monoclinic CoCuAl₄ (C2/m, No. 12); LDA; cell volume V 155.5 Å³; number of formula units Z 2
tetragonal Y₅NiSe₄ (I4/m, No. 87); r2SCAN+rVV10; cell volume V 471.0 Å³; number of formula units Z 2; volume per atom 23.55 Å³
triclinic BaMg₃TiN₄ (P1̄, No. 2); r²SCAN; cell volume V 252.4 Å³; number of formula units Z 2; volume per atom 14.02 Å³
GaOF (P41212); r²SCAN; conventional cell volume (12 atoms) 133.8 Å³
trigonal HgS (P3m1, No. 156); r2SCAN+SOC; unit cell volume (16 atoms) 412.2 Å³
orthorhombic LaAuSbBi (Pmm2, No. 25); PET-OMAD-S (machine-learned potential); cell volume (8 atoms) 208.9 Å³
RbBa2La18Cu32Au6 (R-3m); r²SCAN; unit cell volume (hexagonal axes) 4105 Å³; number of formula units Z 3; volume per atom 23.19 Å³
tetragonal Ru₃Ga (I4/mmm, No. 139); MACE-MPA-0 (machine-learned potential); volume of the conventional unit cell (8 atoms) 111.9 Å³; volume per atom 13.98 Å³